Calculated properties

Calculations on MnSnS4 [P2/m] (no spin) with DFT-LDA (remark: doubtful: it includes the strain energy of another functional's geometry) yield an energy difference ΔE with respect to the ferromagnetically initialised state of 414.6 meV per Mn atom.